| Compound | Symmetry | Case | Method | Remark | Surface energy [J/m²] | experiment |
|---|---|---|---|---|---|---|
| copper (Cu) | Fm3̄m | (111) surface, 10.5 Å slab | PBEsol+D3 | doubtful: it includes the strain energy of another functional's geometry | 2.53 | Cu (Fm-3m): mean surface energy 1.725 J/m² (crystal-vapour) |
| Ti2CrN3 | P-3m1 | (10-10) surface, 7.7 Å film | DFT-LDA | doubtful: it includes the strain energy of another functional's geometry | 3.15 | - |
| niobium phosphide (NbP) | I4₁md | (110) surface, 5.9 Å slab | DFT (PBEsol) | - | 2.48 | - |
| CeRu₂Si₂(100) | I4/mmm | 8.3 Å slab | DFT (PBEsol) | - | 2.28 | - |
| YNi₂Ge₂(103) | I4/mmm | spin-unpolarized | r2SCAN meta-GGA | - | 1.21 | - |
| Ba₈Ge₈H₃(001) | Cmm2 | - | r2SCAN+rVV10 | - | 0.35 | - |
| Zn2CdHg3Te6 | Cm | (010) surface, 20.1 Å film | DFT (PBEsol) | - | 0.19 | - |
| ordered PtGe₀.₅Si₀.₅(001) | P2₁/c | 11.0 Å slab | r2SCAN+rVV10 | doubtful: it includes the strain energy of another functional's geometry | 1.63 | - |
| chalcopyrite NaPN₂(110) | - | - | r2SCAN meta-GGA | - | 1.55 | - |
| Hg₆SeTe₅(010) | Cm | 6.8 Å slab | PBE+D3 | doubtful: it includes the strain energy of another functional's geometry | 0.28 | - |
| theta-Al2O3 | C2/m | (001) surface, 16.5 Å film | PBEsol+D3 | doubtful: it includes the strain energy of another functional's geometry | 2.23 | Al2O3 (phase not stated): mean surface energy 0.905 J/m² (face) |
| Au₃P₂(022̄1) | R3̄m | - | r2SCAN meta-GGA | - | 0.88 | - |